r2SCAN+rVV10 with HSE06 band edges predicts that interstitial Mg (Mg_i) in ordered MgBr0.5Cl1.5 [No. 166] (at the allowed chemical potentials that minimize its formation energy) (remark: further charges may be stable) has a defect formation energy E^f for a mid-gap Fermi level of -0.23 eV.
r2SCAN+rVV10 with HSE06 band edges gives F substituting for Cl (F_Cl) in antifluorite dipotassium hexachloroplatinate (in equilibrium with the host's decomposition products) a defect formation energy E^f for a mid-gap Fermi level of 0.24 eV.